DFT results

formula; symmetry; functional; mean atomic volume [A^3/atom]
Na2CuAuBr6; P1; r²SCAN; 28.4